Within DFT (r2SCAN), CdPtSbO6 in P-31c is found to have a plasma frequency of 1.24 eV, a rms Fermi velocity of 1.39 ×10⁵ m/s, a resistivity times mean free path of 47.1 ×10⁻¹⁶ Ω m², a lowest plasma frequency of 1.19 eV, a highest plasma frequency of 1.33 eV and a resistivity times mean free path along best axis of 39.8 ×10⁻¹⁶ Ω m².
Within DFT (r2SCAN), monoclinic Hf4Mn3Ni in P2/m is found to have a plasma frequency of 2.32 eV, a rms Fermi velocity of 2.11 ×10⁵ m/s, a resistivity times mean free path of 21.2 ×10⁻¹⁶ Ω m², a lowest plasma frequency of 1.59 eV, a highest plasma frequency of 3.14 eV and a resistivity times mean free path along best axis of 12.9 ×10⁻¹⁶ Ω m².
Within DFT (r2SCAN), orthorhombic Sc2Pt4GaSi in Amm2 is found to have a plasma frequency of 3.61 eV, a rms Fermi velocity of 5.39 ×10⁵ m/s, a resistivity times mean free path of 21.7 ×10⁻¹⁶ Ω m², a lowest plasma frequency of 2.46 eV, a highest plasma frequency of 4.92 eV and a resistivity times mean free path along best axis of 12.4 ×10⁻¹⁶ Ω m².
monoclinic LaMg3Pd in P2_1/m was studied in DFT (r2SCAN), where its plasma frequency equals 3.28 eV, its rms Fermi velocity equals 4.66 ×10⁵ m/s, its resistivity times mean free path equals 22.9 ×10⁻¹⁶ Ω m², its lowest plasma frequency equals 2.91 eV, its highest plasma frequency equals 3.67 eV and its resistivity times mean free path along best axis equals 19.4 ×10⁻¹⁶ Ω m².
NaEu2Te3 in C2/c was studied in r2SCAN+rVV10, where its plasma frequency equals 0.89 eV, its rms Fermi velocity equals 1.02 ×10⁵ m/s, its resistivity times mean free path equals 75.3 ×10⁻¹⁶ Ω m², its lowest plasma frequency equals 0.74 eV, its highest plasma frequency equals 1.02 eV and its resistivity times mean free path along best axis equals 59.7 ×10⁻¹⁶ Ω m².
hexagonal Zr6Sn2Si in P-62m was studied in DFT (r2SCAN), where its plasma frequency equals 2.66 eV, its rms Fermi velocity equals 4.00 ×10⁵ m/s, its resistivity times mean free path equals 28.0 ×10⁻¹⁶ Ω m², its lowest plasma frequency equals 1.60 eV, its highest plasma frequency equals 4.01 eV and its resistivity times mean free path along best axis equals 12.1 ×10⁻¹⁶ Ω m².
BaSr in Fd-3m was studied in DFT (r2SCAN), where its plasma frequency equals 1.59 eV, its rms Fermi velocity equals 2.62 ×10⁵ m/s and its resistivity times mean free path equals 57.5 ×10⁻¹⁶ Ω m².
hexagonal TiV2B6 in P6/mmm was studied in DFT (r2SCAN), where its plasma frequency equals 5.23 eV, its rms Fermi velocity equals 5.11 ×10⁵ m/s, its resistivity times mean free path equals 9.69 ×10⁻¹⁶ Ω m², its lowest plasma frequency equals 5.17 eV, its highest plasma frequency equals 5.34 eV and its resistivity times mean free path along best axis equals 9.55 ×10⁻¹⁶ Ω m².
Within r2SCAN+rVV10, orthorhombic Cs2BaZnBi2 in Pmc2_1 is found to have a plasma frequency of 0.42 eV, a rms Fermi velocity of 3.33 ×10⁵ m/s, a lowest plasma frequency of 0.27 eV, a highest plasma frequency of 0.61 eV and a resistivity times mean free path along best axis of 527 ×10⁻¹⁶ Ω m².
trigonal Zr3TiAs2P2 in P3m1 was studied in DFT (r2SCAN), where its plasma frequency equals 2.75 eV, its rms Fermi velocity equals 4.18 ×10⁵ m/s, its resistivity times mean free path equals 29.6 ×10⁻¹⁶ Ω m², its lowest plasma frequency equals 2.02 eV, its highest plasma frequency equals 3.06 eV and its resistivity times mean free path along best axis equals 24.7 ×10⁻¹⁶ Ω m².
tetragonal ZrCrAl6 in P4/mmm was studied in DFT (r2SCAN), where its plasma frequency equals 4.21 eV, its rms Fermi velocity equals 5.73 ×10⁵ m/s, its resistivity times mean free path equals 17.0 ×10⁻¹⁶ Ω m², its lowest plasma frequency equals 3.48 eV, its highest plasma frequency equals 4.53 eV and its resistivity times mean free path along best axis equals 15.1 ×10⁻¹⁶ Ω m².
tetragonal MnNi2AuN in P4/mmm was studied in DFT (r2SCAN), where its plasma frequency equals 2.90 eV, its rms Fermi velocity equals 3.02 ×10⁵ m/s, its resistivity times mean free path equals 19.0 ×10⁻¹⁶ Ω m², its lowest plasma frequency equals 1.89 eV, its highest plasma frequency equals 3.30 eV and its resistivity times mean free path along best axis equals 15.4 ×10⁻¹⁶ Ω m².
monoclinic La8CuGa2 in C2/m was studied in DFT (r2SCAN), where its plasma frequency equals 2.17 eV, its rms Fermi velocity equals 2.50 ×10⁵ m/s, its resistivity times mean free path equals 28.0 ×10⁻¹⁶ Ω m², its lowest plasma frequency equals 1.80 eV, its highest plasma frequency equals 2.33 eV and its resistivity times mean free path along best axis equals 24.3 ×10⁻¹⁶ Ω m².
tetragonal CoIrAl2 in P4/mmm was studied in DFT (r2SCAN), where its plasma frequency equals 4.18 eV, its rms Fermi velocity equals 6.60 ×10⁵ m/s, its resistivity times mean free path equals 19.2 ×10⁻¹⁶ Ω m², its lowest plasma frequency equals 3.46 eV, its highest plasma frequency equals 4.49 eV and its resistivity times mean free path along best axis equals 15.9 ×10⁻¹⁶ Ω m².
orthorhombic Mg2Ag5Ga4 in Immm was studied in DFT (r2SCAN), where its plasma frequency equals 5.69 eV, its rms Fermi velocity equals 9.21 ×10⁵ m/s, its resistivity times mean free path equals 14.8 ×10⁻¹⁶ Ω m², its lowest plasma frequency equals 4.88 eV, its highest plasma frequency equals 6.08 eV and its resistivity times mean free path along best axis equals 13.1 ×10⁻¹⁶ Ω m².
monoclinic K2MnSb2Se6 in C2/m was studied in r2SCAN+rVV10, where its plasma frequency equals 1.88 eV, its rms Fermi velocity equals 2.93 ×10⁵ m/s, its resistivity times mean free path equals 46.3 ×10⁻¹⁶ Ω m², its lowest plasma frequency equals 0.47 eV, its highest plasma frequency equals 2.35 eV and its resistivity times mean free path along best axis equals 30.3 ×10⁻¹⁶ Ω m².